Computed values

r2SCAN meta-GGA run on a-Co-Fe-Ti-Nb (21 at.% Fe, 17 at.% Ti and 12 at.% Nb, balance Co) (remark: a learned potential made the glass; some cells are partly ordered) finished: density = 7.85 g/cm³
r2SCAN+D4 run on trigonal GST finished: density = 6.30 g/cm³; vs lab value: density 6.441 g/cm³ (trigonal, X-ray density)
r2SCAN meta-GGA run on cubic Ag15P4S16Cl3 in I-43d finished: density = 4.73 g/cm³
r2SCAN meta-GGA run on SrO in R-3m finished: density = 5.05 g/cm³, energy above competing phases = 63 meV/atom, cohesive energy = 5.23 eV/atom; vs lab value: SrO (Fm-3m): cohesive energy 5.36 eV per atom (298 K); SrO (cubic, Fm-3m): density 5.1 g/cm³ (298 K)
r2SCAN+rVV10 run on NaLaMgTeO6 in P21/m finished: density = 5.69 g/cm³, energy above competing phases = -24 meV/atom, cohesive energy = 5.15 eV/atom
r2SCAN+U run on orthorhombic RaYb2CoO5 in Immm finished: density = 9.57 g/cm³, formation energy with spin-orbit coupling = -2.876 eV/atom
r2SCAN+rVV10 run on melt-quenched amorphous germanium titanium silicon tantalum oxide (Ge0.33Ti0.27Si0.24Ta0.16O2.08) (remark: a learned potential made the glass) finished: density = 3.89 g/cm³
r2SCAN meta-GGA run on a-Fe-B-Co-P (5 at.% B, 5 at.% Co and 5 at.% P, balance Fe) (remark: a learned potential made the glass; some cells are partly ordered) finished: density = 7.45 g/cm³